First-principles data

| compound | space group | functional | result |
|---|---|---|---|
| B33 ZrNi | - | PW91 | conventional cell volume 133.3 Å³; number of atoms in the cell 8; volume per atom 16.66 Å³ |
| GeSi3O8 | P2/m | GGA-PBEsol | cell volume 99.93 Å³; number of atoms in the cell 12; volume per atom 8.327 Å³ |
| tetragonal Ru3 Y1 Zr2 | P4/mmm, no. 123 | r²SCAN | cell volume (Z = 1) 108.4 Å³ |
| hexagonal Bi1 Pb1 Rb1 | P6₃mc, no. 186 | N12 | unit cell volume (Z = 2) 260.4 Å³; volume per atom 43.39 Å³ |